Simulation summary

- Rh₂Y₆Ge (No. 71): r²SCAN volume 25.4 Å^3/atom
- TaMnSr₂O₆ (No. 12): r²SCAN+U shifted to the HSE06 gap long-wavelength refractive index 2.07, high-frequency dielectric constant ε∞ 4.27, index of refraction at 589 nm 2.13, birefringence (λ = 589 nm) 0.160
- La16MnPd31B32C16 (I-42m): r²SCAN (remark: the magnetic order is undecided) total magnetic moment per atom 0.02 μ_B/atom
- VTi₃Mg₄N₈ (No. 166), double counting: fixed, bands: r2scan, kelvin: 600: r²SCAN+DMFT at 600 K with a fixed double counting DMFT magnetic-ion character of the band-edge states (lesser of the two edge values, 0 if there is no gap or a broad band defines it) 0.00 %
- ZnMoO4 (P2/c), (001) surface, 4.9 Å film: HSE surface energy σ 0.30 J m-2
- 1T-CrTe2 (P-3m1): r²SCAN+rVV10 Bader volume averaged over Cr sites 11.9 Å3, Bader volume averaged over Te sites 33.0 Å3
- SnZrSe₂S₂ (No. 31): r²SCAN+rVV10 first-order pressure coefficient of the electronic gap -130 meV/GPa, calculated derivative of the band gap with respect to ln V 3.28 eV, calculated aV (lowest direct gap) 3.49 eV, bulk modulus 25.2 GPa
- IrLaO₅ (No. 2): r²SCAN lanthanum 5d density of states at the Fermi energy per eV per lanthanum atom 0.035, lanthanum 4f density of states at the Fermi energy per eV per lanthanum atom 0.008, iridium 5d density of states at the Fermi energy per eV per iridium atom 0.39, oxygen 2p density of states at the Fermi energy per eV per oxygen atom 0.12
- monoclinic Ga₂O₃, Ge-Ti pair (Ge_Ga–Ti_Ga): HSE pair binding energy (positive means attraction) for Fermi level at the host's own trapped hole's level -0.30 eV, pair binding energy (positive means attraction) for EF = Ev + Eg/2 -0.30 eV, pair binding energy (positive means attraction) for n-type limit, EF = Ec 0.04 eV, pair binding energy (positive means attraction) for neutral pair from neutral constituents 0.04 eV
- In₂ZnMg₃ (No. 72): r²SCAN volume 22.2 Å^3/atom
- ThAgRbTe₃ (No. 63): r²SCAN+rVV10 number of electrons in occupied 4p states per Rb atom 6.0, normalized first moment of the occupied Rb 4p projected density of states about the VBM -11.03 eV, number of electrons in occupied 4d states per Ag atom 9.9, normalized first moment of the occupied Ag 4d projected density of states about the VBM -3.96 eV, number of electrons in occupied 6d states per Th atom 2.5, number of electrons in occupied 5f states per Th atom 0.6
- Y₅Sb₂Te₂ (No. 64): r²SCAN+rVV10 number of electrons in occupied 4d states per Y atom 2.3, mean energy of the filled yttrium 4d states measured from the Fermi level -2.44 eV, number of electrons in occupied 5s states per Sb atom 1.5, mean energy of the filled antimony 5s states measured from the Fermi level -10.15 eV, number of electrons in occupied 5p states per Sb atom 3.7, mean energy of the filled antimony 5p states measured from the Fermi level -3.39 eV
- amorphous Si₉H (density 2.382 g/cm³): r²SCAN+rVV10 (remark: a learned potential made the glass) pressure in the simulation cell 3.5 GPa
- Ni₂Fe₃Si₃ (No. 193), double counting: fixed, bands: r2scan, kelvin: 600: r²SCAN+DMFT at 600 K with a fixed double counting, paramagnetic DMFT spectral gap in the paramagnetic state 0.0 eV, maximum persistent local moment μ_loc (one Cartesian component, paramagnetic DMFT) 0.67 μB, largest equal-time local moment ⟨m_z²⟩^(1/2) from dynamical mean-field theory (DMFT) 1.84 μB
- Bi₂Rh₂VY (No. 31): r²SCAN energy above hull (E_hull) 87 meV per atom, energy of cohesion 4.56 eV atom⁻¹, calculated density 9.73 g/cm^3, E_form (SOC) -0.480 eV atom⁻¹
- BiIn₂Se (No. 166), on the lattice of In2BiTe: OFR2 calculated VBM–CBM gap 0.00 eV